DFT results

[r2SCAN+rVV10] HfSrSb2 (10-11) surface (No. 166), terminated by half a layer of Sr, with Sb beneath: work function φ = 3.17 eV
[r2SCAN] SnAgPdRh (No. 216): density of states at the Fermi energy = 0.57 per eV per atom
[r2SCAN+rVV10] I4/mcm Zr2Si(211) on Fm-3m Al(110): work of separation (WoS) = 2.74 J/m², smallest cross-interface atomic separation = 2.52 Å, Φ(Zr2Si) − Φ(Al) = -0.109 eV
[r2SCAN] BiZrHf (No. 107): principal EFG component V_zz at the Hf site = -8.94 ×10²¹ V/m², η_Q(Hf) = 0.00, unsigned quadrupole coupling constant (QCC) of Hf = 729 MHz, highest zero-field quadrupole resonance frequency of the Hf nuclei = 156 MHz, principal EFG component V_zz at the Zr site = -2.64 ×10²¹ V/m², η_Q(Zr) = 0.00
[r2SCAN+rVV10] rhombohedral Ga2O3(0001) covered by HfS2(0001): work of separation (WoS) = 0.39 J/m², smallest cross-interface atomic separation = 2.72 Å, interface dipole potential step ΔV = -0.66 eV
[PBEsol] Pt2Cu3Ag2 (R3m): formation energy from the elements = -0.02 eV/atom
[r2SCAN] YSc2Se4 (Cmcm): unscreened plasma energy of the conduction electrons = 2.10 eV, minimum Drude plasma frequency over polarization directions = 1.37 eV, lowest plasmon frequency = 18.10 eV, percentage of solar radiation absorbed by an opaque slab = 73 %, visible light transmission (VLT) through a 10 nm film = 82 %, hyperbolic bandwidth = 0.17 eV
[r2SCAN+rVV10 and r2SCAN] SnCa2S4 (No. 62): frequency of the strongest IR mode = 238 1/cm, highest infrared intensity among the vibrational modes = 272 km/mol, infrared intensity sum = 2449 km/mol, ω_LO,max = 406 1/cm
[HSE06] fresnoite-type V3Rb2O8 (100) surface, O-terminated, with Rb beneath, from the bulk band edges: surface EA = 3.10 eV
[r2SCAN] HfMg2Sc (No. 99): incompressibility = 58 GPa
[PBEsol+DMFT] MoCs2OBr5 (No. 107), under biaxial strain of +3% in the (001) plane: highest long-lived on-site d-electron moment in the paramagnetic (PM) phase = 0.943 Bohr magnetons, largest instantaneous d-shell magnetic moment = 1.762 Bohr magnetons
[r2SCAN+U] TiMnBi2O6 (No. 146): DOS effective mass m_d* of the conduction band = 2.2 m_0, effective DOS N_c (T = 300 K) = 8.3e+19 cm^-3, energy separation to the next conduction band of the same spin = 0.03 eV, hole effective mass m_p* = 3.3 m_0, hole DOS effective mass = 4.5 m_0, effective density of states for holes at T = 300 K = 2.4e+20 cm^-3
[PBEsol] AlNiLa (No. 189): room-temperature resistivity = 69.7 μΩ cm
[r2SCAN] Ba3Ho2WO9 (P-3m1): DOS effective mass m_d* of the conduction band = 1.8 m_0, effective DOS N_c (T = 300 K) = 5.9e+19 cm^-3, energy of the next conduction band above the lowest one = 0.10 eV, hole effective mass m_p* = 2.2 m_0, hole DOS effective mass = 2.5 m_0, effective density of states for holes at T = 300 K = 1e+20 cm^-3
[r2SCAN+rVV10] Bi2OF4 (C2/c): magnetic moment = 0.00 Bohr magnetons per atom
[r2SCAN+U] SnV3O8 (P1), at 300 K: κ_L = 10 W/m-K, phonon thermal conductivity of the isotopically pure crystal = 10 W/m-K, κ_L at 100 nm grain size = 6.2 W/m-K, lattice contribution to the thermal diffusivity = 3.5 mm²/s, C_V = 2.93 MJ/(m³ K), anharmonic phonon linewidth as a percentage of phonon frequency (weighted by heat capacity) = 1.3